First-principles data

TlAuPuTe$_3$ (Cmcm, no. 63) by r2SCAN+rVV10 => unit cell volume 736.6 Å³, number of formula units Z 4, volume per atom 30.69 Å³
BaSbCl (Pnma, no. 62) by HSEsol => volume of the conventional unit cell (24 atoms) 731.0 Å³